DFT results

Formula  Space group  Functional  Plasma frequency ωp [eV]  Root mean square (RMS) electron velocity on the Fermi surface [×10⁵ m/s]  Product of electrical resistivity ρ and carrier mean free path λ [×10⁻¹⁶ Ω m²]  Lowest free-carrier plasma energy [eV]  max. plasma freq. [eV]  Figure of merit ρλ along the optimal transport axis [×10⁻¹⁶ Ω m²]
Al7Cu4Mg3  #12  r²SCAN  5.66  8.52  13.9  4.88  6.52  11.0